Simulation summary

| Formula | Symmetry | Method | Calculated least direct gap by G0W0 with spin-orbit coupling [eV] | Calculated excess of the least direct gap over the band gap by G0W0 with spin-orbit coupling [eV] |
|---|---|---|---|---|
| PbB2O3F2 | P31m | G0W0 from r2SCAN (with r2SCAN's spin-orbit coupling added) | 7.68 | 0.07 |
| NaTlCl2 | R-3m, No. 166 | G0W0 from r2SCAN (with r2SCAN's spin-orbit coupling added) | 5.54 | 0.70 |
| KOH | Cmc21, No. 36 | G0W0 from r2SCAN | 7.30 | 0.03 |
| CsTl3I4 | Cmmm | G0W0 from r2SCAN (with r2SCAN's spin-orbit coupling added) | 3.50 | 0.02 |
| Fr2CsYBr6 | Fm-3m, No. 225 | G0W0 from r2SCAN (with r2SCAN's spin-orbit coupling added) | 6.61 | 0.00 |
| Rb4CaCl6 | R-3c | G0W0 from r2SCAN (with r2SCAN's spin-orbit coupling added) | 8.26 | 0.00 |
| NaSrBiF6 | P3, No. 143 | G0W0 from r2SCAN (with r2SCAN's spin-orbit coupling added) | 7.56 | 0.48 |
| Li5NCl2 | R-3m, No. 166 | G0W0 from r2SCAN (without spin-orbit coupling, for such light atoms) | 4.05 | 0.10 |
| CsLiMoO4 | I-4, No. 82 | G0W0 from r2SCAN (with r2SCAN's spin-orbit coupling added) | 7.39 | 0.00 |
| TlBiO2 | C2/c, No. 15 | G0W0 from r2SCAN (with r2SCAN's spin-orbit coupling added) | 3.03 | 0.91 |
| BaIn4I6 | I4/mmm, No. 139 | G0W0 from r2SCAN (with r2SCAN's spin-orbit coupling added) | 3.04 | 0.28 |
| CsGeI3 | Amm2 | G0W0 from r2SCAN (with r2SCAN's spin-orbit coupling added) | 1.29 | 0.00 |
| RaHgO2 | R-3m, No. 166 | G0W0 from r2SCAN (with r2SCAN's spin-orbit coupling added) | 4.41 | 0.26 |
| Bi(TeO3)F | P21/c, No. 14 | G0W0 from r2SCAN (with r2SCAN's spin-orbit coupling added) | 4.63 | 0.00 |
| Tl2CdSe4 | I-4, No. 82 | G0W0 from r2SCAN (with r2SCAN's spin-orbit coupling added) | 0.84 | 0.00 |
| Pb2O3 | R-3, No. 148 | G0W0 from r2SCAN (with r2SCAN's spin-orbit coupling added) | 3.10 | 0.34 |
| BaSrHg2O4 | P-3m1, No. 164 | G0W0 from r2SCAN (with r2SCAN's spin-orbit coupling added) | 4.64 | 0.07 |
| TlSeH | P21/m, No. 11 | G0W0 from r2SCAN (with r2SCAN's spin-orbit coupling added) | 1.85 | 0.00 |
| CaBiO2I | Cmcm, No. 63 | G0W0 from r2SCAN (with r2SCAN's spin-orbit coupling added) | 4.62 | 0.39 |